DFT results

Formula, Symmetry, Method, Formation energy [eV per atom]
Pd₅InAl, P4/mmm, r²SCAN, -0.56
Zr₂Nb₂Ge₃, C2/m, PBEsol, -0.50